Simulation summary

Formula  Symmetry  Functional  Result
La2Ag6Al3  P-62m  r²SCAN  energy above the convex hull 96 meV per atom; cohesive energy 3.51 eV/atom; D(E_F) 0.42 per eV per atom; unenhanced Sommerfeld coefficient γ 10.9 mJ/(mol K²); density 7.00 g cm⁻³
Na2Cu(NO3)4  P21/c  r²SCAN  lattice vibrational entropy at 50 K 51 J/(mol K); lattice vibrational entropy at 100 K 148 J/(mol K); lattice vibrational entropy at 200 K 300 J/(mol K); lattice vibrational entropy at 298 K 412 J/(mol K); lattice vibrational entropy at 600 K 656 J/(mol K); lattice vibrational entropy at 1000 K 870 J/(mol K)
SrBe2PAs  #107  r²SCAN  298.15 K entropy 128.50 J/(mol K)
MgPt2Al  #123  GGA-PBEsol  min. optical phonon freq. at Γ (imag. as negative) 88.49 cm⁻¹; directionally averaged linear coefficient of thermal expansion (CTE) at room temperature 11.09 ppm/K; Gruneisen gamma at room temperature 2.220; C_P(T = 300 K) 94.20 J/(mol K); 298.15 K entropy 128.20 J/(mol K)